Simulation summary

BiAsTeSeS (No. 160) | HSE06 with spin-orbit coupling | excess of the least direct gap over the band gap with spin-orbit coupling in HSE06 0.00 eV | valley splitting of the valence edge in HSE06 0.000 meV | share of Rashba's pattern in the conduction edge's spins in HSE06 100 %